Calculated properties

compound; symmetry; case; theory; result
La5Pd2Ge5; C2/m; -; DFT-r2SCAN; "real part of the dielectric function at 633 nm 4.1; absorptive part ε_2 of the complex permittivity for 633 nm light 15"
TbErAg2S4; Cmm2; -; DFT-r2SCAN; "electron effective mass along [001] 0.44 m₀; conduction-band effective mass along a 0.47 m₀; m_e* along b 1.0 m₀"
MoSi₂ contact on AlP(110); -; -; DFT-r2SCAN; interfacial energy 1.99 J m⁻²
As1 B5 N3 P1; Imm2; at a pressure of 2 GPa; DFT-r2SCAN; "minimum optical phonon frequency ω_min at the Γ point (imaginary modes negative) 181.3 cm⁻¹; mean phonon thermal conductivity κ_ph at a temperature of 300 K 81.73 W m⁻¹ K⁻¹; isotropic average of the lattice thermal conductivity tensor at 300 K in the absence of isotopic disorder 85.93 W m⁻¹ K⁻¹"